AuSi (Cmcm) was studied in r2SCAN meta-GGA, where its unscreened plasma frequency equals 1.27 eV, its rms band velocity at the Fermi level equals 5.85 ×10⁵ m/s, its resistivity–mean free path product (ρλ) equals 184 ×10⁻¹⁶ Ω m², its minimum plasma frequency equals 0.86 eV, its maximum plasma frequency equals 1.48 eV and its ρ_0λ along the best axis equals 136 ×10⁻¹⁶ Ω m².
TaNb₆Mo₃ (#11) was studied in r2SCAN meta-GGA, where its unscreened plasma frequency equals 5.49 eV, its rms band velocity at the Fermi level equals 4.59 ×10⁵ m/s, its resistivity–mean free path product (ρλ) equals 8.33 ×10⁻¹⁶ Ω m², its minimum plasma frequency equals 5.45 eV, its maximum plasma frequency equals 5.56 eV and its ρ_0λ along the best axis equals 8.05 ×10⁻¹⁶ Ω m².
Within r2SCAN meta-GGA, Hf₂Rh₅Al (#55) is found to have an unscreened plasma frequency of 3.15 eV, an rms band velocity at the Fermi level of 3.24 ×10⁵ m/s, a resistivity–mean free path product (ρλ) of 17.5 ×10⁻¹⁶ Ω m², a minimum plasma frequency of 2.44 eV, a maximum plasma frequency of 3.53 eV and a ρ_0λ along the best axis of 14.4 ×10⁻¹⁶ Ω m².
Within r2SCAN meta-GGA, Pd₇SnSb₂Te₂ (#139) is found to have an unscreened plasma frequency of 4.43 eV, an rms band velocity at the Fermi level of 6.39 ×10⁵ m/s, a resistivity–mean free path product (ρλ) of 18.9 ×10⁻¹⁶ Ω m², a minimum plasma frequency of 1.65 eV, a maximum plasma frequency of 5.30 eV and a ρ_0λ along the best axis of 13.7 ×10⁻¹⁶ Ω m².
Na2SnBr5 (Cmcm) was studied in r2SCAN+rVV10, where its unscreened plasma frequency equals 1.52 eV, its rms band velocity at the Fermi level equals 3.45 ×10⁵ m/s, its resistivity–mean free path product (ρλ) equals 79.8 ×10⁻¹⁶ Ω m², its minimum plasma frequency equals 0.34 eV, its maximum plasma frequency equals 2.36 eV and its ρ_0λ along the best axis equals 34.6 ×10⁻¹⁶ Ω m².
Within r2SCAN meta-GGA, La₁₁Ir₄In₉ (#65) is found to have an unscreened plasma frequency of 2.53 eV, an rms band velocity at the Fermi level of 3.21 ×10⁵ m/s, a resistivity–mean free path product (ρλ) of 26.9 ×10⁻¹⁶ Ω m², a minimum plasma frequency of 1.73 eV, a maximum plasma frequency of 3.45 eV and a ρ_0λ along the best axis of 15.5 ×10⁻¹⁶ Ω m².
Ni₅Cu₇ (#12) was studied in r2SCAN meta-GGA, where its unscreened plasma frequency equals 2.81 eV, its rms band velocity at the Fermi level equals 2.17 ×10⁵ m/s, its resistivity–mean free path product (ρλ) equals 15.9 ×10⁻¹⁶ Ω m², its minimum plasma frequency equals 2.53 eV, its maximum plasma frequency equals 2.98 eV and its ρ_0λ along the best axis equals 14.9 ×10⁻¹⁶ Ω m².
Within r2SCAN+rVV10, Ba₃Sr₂Mg₂Au₄ (#164) is found to have an unscreened plasma frequency of 2.61 eV, an rms band velocity at the Fermi level of 4.02 ×10⁵ m/s, a resistivity–mean free path product (ρλ) of 33.0 ×10⁻¹⁶ Ω m², a minimum plasma frequency of 1.98 eV, a maximum plasma frequency of 2.87 eV and a ρ_0λ along the best axis of 28.8 ×10⁻¹⁶ Ω m².